{"compound": "MnNiGe", "space_group": "P-62m", "method": "r²SCAN", "ε2^inter(0.5 eV)": 40, "ε2^inter(0.75 eV)": 29, "ε2^inter(1 eV)": 36, "ε2^inter(1.25 eV)": 27, "ε2^inter(1.5 eV)": 22, "ε2^inter(2 eV)": 18}